optB86b-vdW gives orthorhombic lead(II) sulfide (PbS) [Cmcm, #63] a net magnetization of 0.00 μB per atom.

r2SCAN+U gives Ba2Ti2O5 [Imma] a net magnetization of 0.22 μB per atom.